compound	space group	system	method	remark	result
L10 PdZn	P4/mmm	(101) surface	r2SCAN	on (101), S next to Pd and Zn, H to Pd	r2SCAN activation energy for dissociation of adsorbed H2S 0.33 eV; r²SCAN barrier height Eb for dissociative chemisorption of gaseous H2S 0.04 eV; TS energy for H2S bond scission calculated with the r2SCAN meta-GGA 0.041 eV
half-Heusler YPdBi	F-43m	(100) surface	r2SCAN	on (100), S next to Pd and Y, H to Pd	r2SCAN activation energy for dissociation of adsorbed H2S 0.09 eV; final-state energy for H2S dissociation onto adjacent sites (r2SCAN) -1.10 eV